Simulation summary

GGA-PBEsol run on tetragonal NdMg2Si2 [#123] finished: conventional cell volume (5 atoms) = 102.2 Å³
r2SCAN+rVV10 run on rhombohedral InNaSe2 [#166] finished: volume of the unit cell (hexagonal axes, Z = 3) = 283.9 Å³